Calculated properties

Crystal; Space group; Method; Specific surface energy [J/m²]
(112)-oriented ordered Hf0.5Zr0.5Al3 surface; I4mm; DFT-PBEsol; 1.77